DFT results

When hexagonal KLiTe [P6_3/mmc] is calculated with PET-OMAD-S (machine-learned potential), the lowest zone-centre optic mode frequency (negative when imaginary) is 52.49 cm-1, the αV/3 (300 K) is 40.64 ppm/K, the linear thermal expansion coefficient perpendicular to the c axis at room temperature is 27.72 ppm/K, the linear thermal expansion coefficient parallel to the c axis at room temperature is 66.47 ppm/K, the thermodynamic Grüneisen parameter γth at room temperature is 1.478 and the Cp (300 K) is 74.04 J/(mol K).

When trigonal tellurium (Te) [P3_121] is calculated with PET-OMAD-S (machine-learned potential), the lowest zone-centre optic mode frequency (negative when imaginary) is 79.01 cm-1, the αV/3 (300 K) is -4.067 ppm/K, the linear thermal expansion coefficient perpendicular to the c axis at room temperature is 9.111 ppm/K, the linear thermal expansion coefficient parallel to the c axis at room temperature is -30.42 ppm/K, the thermodynamic Grüneisen parameter γth at room temperature is -0.281 and the Cp (300 K) is 24.55 J/(mol K). Experiment gives it a linear thermal expansion coefficient of 16.75 10⁻⁶/K (313 K), a linear thermal expansion coefficient of 27 10⁻⁶/K (in the basal plane, 293 to 333 K), a linear thermal expansion coefficient of -1.6 10⁻⁶/K (trigonal, single crystal, along c, 293 to 373 K), a Grüneisen parameter of 1.44 (from thermal expansion, bulk modulus and heat capacity) and a heat capacity of 25.6 J/(mol K) (hexagonal, 298 K).

We ran PBEsol on trigonal Mg2CdO3 [P-3m1] and found that its lowest zone-centre optic mode frequency (negative when imaginary) is 127.0 cm-1, its αV/3 (300 K) is 11.70 ppm/K, its linear thermal expansion coefficient perpendicular to the c axis at room temperature is 12.06 ppm/K, its linear thermal expansion coefficient parallel to the c axis at room temperature is 10.98 ppm/K, its thermodynamic Grüneisen parameter γth at room temperature is 1.691 and its Cp (300 K) is 123.24 J/(mol K).

We ran PET-OMAD-S (machine-learned potential) on β-zirconium monosilicide (ZrSi) and found that its lowest zone-centre optic mode frequency (negative when imaginary) is 150.9 cm-1, its αV/3 (300 K) is 8.428 ppm/K, its thermodynamic Grüneisen parameter γth at room temperature is 1.589, its Cp (300 K) is 44.52 J/(mol K) and its entropy at 298.15 K is 49.16 J/(mol K). Measurements on ZrSi (phase not stated) find a linear thermal expansion coefficient of 8.3 10⁻⁶/K.

When Ga3PAs2 [Imm2] is calculated with r²SCAN, the lowest zone-centre optic mode frequency (negative when imaginary) is 80.45 cm-1, the αV/3 (300 K) is 5.817 ppm/K, the thermodynamic Grüneisen parameter γth at room temperature is 0.787, the Cp (300 K) is 136.80 J/(mol K) and the entropy at 298.15 K is 179.16 J/(mol K).

When Hf2RuRh [Fm-3m] is calculated with r²SCAN, the lowest zone-centre optic mode frequency (negative when imaginary) is 148.4 cm-1, the αV/3 (300 K) is 7.838 ppm/K, the thermodynamic Grüneisen parameter γth at room temperature is 1.972, the Cp (300 K) is 99.64 J/(mol K) and the entropy at 298.15 K is 153.80 J/(mol K).

When wurtzite aluminum arsenide (AlAs) is calculated with PET-OMAD-S (machine-learned potential), the lowest zone-centre optic mode frequency (negative when imaginary) is 63.18 cm-1, the αV/3 (300 K) is 2.346 ppm/K, the linear thermal expansion coefficient perpendicular to the c axis at room temperature is 3.698 ppm/K, the linear thermal expansion coefficient parallel to the c axis at room temperature is -0.357 ppm/K, the thermodynamic Grüneisen parameter γth at room temperature is 0.305 and the Cp (300 K) is 44.34 J/(mol K). When AlAs (F-43m) is measured, the linear thermal expansion coefficient is 5.2 10⁻⁶/K (300 K), the Grüneisen parameter is 0.66 (high-temperature value, thermal expansion) and the heat capacity is 46 J/(mol K) (single crystal). When AlAs (sphalerite, F-43m) is measured, the linear thermal expansion coefficient is 5.2 10⁻⁶/K (300 to 1100 K, mean, from lattice parameter data).

We ran PBEsol on WAl [P4/nmm] and found that its lowest zone-centre optic mode frequency (negative when imaginary) is 151.1 cm-1, its αV/3 (300 K) is 6.864 ppm/K, its thermodynamic Grüneisen parameter γth at room temperature is 1.621, its Cp (300 K) is 46.22 J/(mol K) and its entropy at 298.15 K is 55.26 J/(mol K).

We ran PET-OMAD-S (machine-learned potential) on BiInO3 [R3c] and found that its lowest zone-centre optic mode frequency (negative when imaginary) is 81.67 cm-1, its αV/3 (300 K) is 10.77 ppm/K, its thermodynamic Grüneisen parameter γth at room temperature is 1.214, its Cp (300 K) is 107.05 J/(mol K) and its entropy at 298.15 K is 129.65 J/(mol K).

When orthorhombic Sr3SnSe4 [Cmmm] is calculated with PBEsol, the lowest zone-centre optic mode frequency (negative when imaginary) is 49.74 cm-1, the direction-averaged optical dielectric constant is 7.170, the αV/3 (300 K) is 16.47 ppm/K, the thermodynamic Grüneisen parameter γth at room temperature is 1.704, the Cp (300 K) is 199.52 J/(mol K) and the entropy at 298.15 K is 340.48 J/(mol K).

When rhombohedral Ba2AgAs [R-3m] is calculated with PET-OMAD-S (machine-learned potential), the lowest zone-centre optic mode frequency (negative when imaginary) is 56.41 cm-1, the αV/3 (300 K) is 3.892 ppm/K, the thermodynamic Grüneisen parameter γth at room temperature is 0.251, the Cp (300 K) is 98.52 J/(mol K) and the entropy at 298.15 K is 210.68 J/(mol K).

When cubic ScYAuAg [F-43m] is calculated with PBEsol, the lowest zone-centre optic mode frequency (negative when imaginary) is 52.71 cm-1, the αV/3 (300 K) is 14.54 ppm/K, the thermodynamic Grüneisen parameter γth at room temperature is 2.075, the Cp (300 K) is 102.08 J/(mol K) and the entropy at 298.15 K is 191.04 J/(mol K).

When trigonal MgLaAuP2 [P3m1] is calculated with r²SCAN, the lowest zone-centre optic mode frequency (negative when imaginary) is 64.48 cm-1, the αV/3 (300 K) is 14.28 ppm/K, the linear thermal expansion coefficient perpendicular to the c axis at room temperature is 13.86 ppm/K, the linear thermal expansion coefficient parallel to the c axis at room temperature is 15.12 ppm/K, the thermodynamic Grüneisen parameter γth at room temperature is 1.916 and the Cp (300 K) is 118.35 J/(mol K).

When trigonal ordered Si0.5Ge0.5 [P-3m1] is calculated with PBEsol, the lowest zone-centre optic mode frequency (negative when imaginary) is 73.47 cm-1, the αV/3 (300 K) is 3.738 ppm/K, the linear thermal expansion coefficient perpendicular to the c axis at room temperature is 3.481 ppm/K, the linear thermal expansion coefficient parallel to the c axis at room temperature is 4.253 ppm/K, the thermodynamic Grüneisen parameter γth at room temperature is 0.540 and the Cp (300 K) is 21.65 J/(mol K).

When hexagonal Ta3AlB8 [P6/mmm] is calculated with PBEsol, the lowest zone-centre optic mode frequency (negative when imaginary) is 80.75 cm-1, the αV/3 (300 K) is 7.408 ppm/K, the thermodynamic Grüneisen parameter γth at room temperature is 1.912, the Cp (300 K) is 198.6 J/(mol K) and the entropy at 298.15 K is 187.8 J/(mol K).

When cubic NbRhSb [F-43m] is calculated with PET-OMAD-S (machine-learned potential), the lowest zone-centre optic mode frequency (negative when imaginary) is 173.3 cm-1, the αV/3 (300 K) is 17.85 ppm/K, the thermodynamic Grüneisen parameter γth at room temperature is 3.526, the Cp (300 K) is 75.48 J/(mol K) and the entropy at 298.15 K is 109.62 J/(mol K).

We ran PET-OMAD-S (machine-learned potential) on orthorhombic Sc3Te [Cmcm] and found that its lowest zone-centre optic mode frequency (negative when imaginary) is 79.17 cm-1, its αV/3 (300 K) is 13.30 ppm/K, its thermodynamic Grüneisen parameter γth at room temperature is 1.505, its Cp (300 K) is 96.28 J/(mol K) and its entropy at 298.15 K is 136.08 J/(mol K).

We ran PBEsol on VMo3 [Fm-3m] and found that its lowest zone-centre optic mode frequency (negative when imaginary) is 225.1 cm-1, its αV/3 (300 K) is 5.091 ppm/K, its thermodynamic Grüneisen parameter γth at room temperature is 1.538, its Cp (300 K) is 93.20 J/(mol K) and its entropy at 298.15 K is 105.80 J/(mol K).

When orthorhombic Hf2SnGeO8 [Cmmm] is calculated with PBEsol, the lowest zone-centre optic mode frequency (negative when imaginary) is 81.85 cm-1, the direction-averaged optical dielectric constant is 4.610, the αV/3 (300 K) is 3.593 ppm/K, the thermodynamic Grüneisen parameter γth at room temperature is 0.854, the Cp (300 K) is 226.9 J/(mol K) and the entropy at 298.15 K is 219.5 J/(mol K).

When tetragonal Nb2MoRu [P4/mmm] is calculated with PET-OMAD-S (machine-learned potential), the lowest zone-centre optic mode frequency (negative when imaginary) is 139.9 cm-1, the αV/3 (300 K) is 6.649 ppm/K, the linear thermal expansion coefficient perpendicular to the c axis at room temperature is 5.810 ppm/K, the linear thermal expansion coefficient parallel to the c axis at room temperature is 8.328 ppm/K, the thermodynamic Grüneisen parameter γth at room temperature is 1.810 and the Cp (300 K) is 94.64 J/(mol K).

When cubic dititanium carbide (Ti2C) is calculated with PBEsol, the lowest zone-centre optic mode frequency (negative when imaginary) is 217.7 cm-1, the αV/3 (300 K) is 4.500 ppm/K, the thermodynamic Grüneisen parameter γth at room temperature is 0.833, the Cp (300 K) is 57.00 J/(mol K) and the entropy at 298.15 K is 50.76 J/(mol K).

We ran PET-OMAD-S (machine-learned potential) on tetragonal CdMg2S3 [I-4m2] and found that its lowest zone-centre optic mode frequency (negative when imaginary) is 66.17 cm-1, its αV/3 (300 K) is 5.043 ppm/K, its thermodynamic Grüneisen parameter γth at room temperature is 0.542, its Cp (300 K) is 134.70 J/(mol K) and its entropy at 298.15 K is 178.26 J/(mol K).

We ran PET-OMAD-S (machine-learned potential) on cubic TiTaMoAl [F-43m] and found that its lowest zone-centre optic mode frequency (negative when imaginary) is 154.2 cm-1, its αV/3 (300 K) is 7.601 ppm/K, its thermodynamic Grüneisen parameter γth at room temperature is 1.635, its Cp (300 K) is 92.40 J/(mol K) and its entropy at 298.15 K is 119.32 J/(mol K).

When beta-molybdenum disilicide (MoSi2) [P6_222] is calculated with PBEsol, the lowest zone-centre optic mode frequency (negative when imaginary) is 193.2 cm-1, the αV/3 (300 K) is 6.892 ppm/K, the linear thermal expansion coefficient perpendicular to the c axis at room temperature is 7.662 ppm/K, the linear thermal expansion coefficient parallel to the c axis at room temperature is 5.352 ppm/K, the thermodynamic Grüneisen parameter γth at room temperature is 1.730 and the Cp (300 K) is 63.90 J/(mol K). In experiments on MoSi2 (I4/mmm), the linear thermal expansion coefficient is 8.25 10⁻⁶/K (293 to 1343 K), the linear thermal expansion coefficient is 9.4 10⁻⁶/K (along c) and the heat capacity is 64.8 J/(mol K) (303 K, 97.8% MoSi2, with Fe2O3 and SiO2 impurities). In experiments on MoSi2 (tetragonal, I4/mmm), the linear thermal expansion coefficient is 8.25 10⁻⁶/K (in the basal plane, 293 to 1343 K).

We ran PBEsol on orthorhombic Y2Sc2InN5 [Immm] and found that its lowest zone-centre optic mode frequency (negative when imaginary) is 84.93 cm-1, its αV/3 (300 K) is 9.757 ppm/K, its thermodynamic Grüneisen parameter γth at room temperature is 2.029, its Cp (300 K) is 207.3 J/(mol K) and its entropy at 298.15 K is 207.5 J/(mol K).

We ran PET-OMAD-S (machine-learned potential) on cubic Ca2AgSi [Fm-3m] and found that its lowest zone-centre optic mode frequency (negative when imaginary) is 79.43 cm-1, its αV/3 (300 K) is 20.01 ppm/K, its thermodynamic Grüneisen parameter γth at room temperature is 1.632, its Cp (300 K) is 98.00 J/(mol K) and its entropy at 298.15 K is 155.60 J/(mol K).

We ran PBEsol on tetragonal strontium disulfide (SrS2) [I4/mcm] and found that its lowest zone-centre optic mode frequency (negative when imaginary) is 49.94 cm-1, its αV/3 (300 K) is 14.19 ppm/K, its linear thermal expansion coefficient perpendicular to the c axis at room temperature is 10.61 ppm/K, its linear thermal expansion coefficient parallel to the c axis at room temperature is 21.34 ppm/K, its thermodynamic Grüneisen parameter γth at room temperature is 1.395 and its Cp (300 K) is 70.23 J/(mol K).

We ran r²SCAN on BaMg2P2 [Fddd] and found that its lowest zone-centre optic mode frequency (negative when imaginary) is 44.29 cm-1, its αV/3 (300 K) is 11.56 ppm/K, its thermodynamic Grüneisen parameter γth at room temperature is 1.251, its Cp (300 K) is 114.50 J/(mol K) and its entropy at 298.15 K is 153.25 J/(mol K).

When trigonal GaB2NSb2 [P3m1] is calculated with PBEsol, the lowest zone-centre optic mode frequency (negative when imaginary) is 69.13 cm-1, the αV/3 (300 K) is 7.324 ppm/K, the linear thermal expansion coefficient perpendicular to the c axis at room temperature is 8.641 ppm/K, the linear thermal expansion coefficient parallel to the c axis at room temperature is 4.690 ppm/K, the thermodynamic Grüneisen parameter γth at room temperature is 1.154 and the Cp (300 K) is 115.74 J/(mol K).

When Al2BAs3 [I-4m2] is calculated with r²SCAN, the lowest zone-centre optic mode frequency (negative when imaginary) is 94.45 cm-1, the αV/3 (300 K) is 5.045 ppm/K, the thermodynamic Grüneisen parameter γth at room temperature is 0.756, the Cp (300 K) is 126.42 J/(mol K) and the entropy at 298.15 K is 142.14 J/(mol K).

We ran PBEsol on HfWSi [Pnma] and found that its lowest zone-centre optic mode frequency (negative when imaginary) is 98.22 cm-1, its αV/3 (300 K) is 5.864 ppm/K, its thermodynamic Grüneisen parameter γth at room temperature is 1.615, its Cp (300 K) is 68.52 J/(mol K) and its entropy at 298.15 K is 87.60 J/(mol K).

We ran PBEsol on pyrite-type GeN2 [Pa-3] and found that its lowest zone-centre optic mode frequency (negative when imaginary) is 215.9 cm-1, its αV/3 (300 K) is 5.070 ppm/K, its thermodynamic Grüneisen parameter γth at room temperature is 1.332, its Cp (300 K) is 45.93 J/(mol K) and its entropy at 298.15 K is 33.48 J/(mol K).